Task: estimate the r2SCAN result for Mg3N2 (space group R-3c).
Answer: total magnetic moment 0.00 μB/formula unit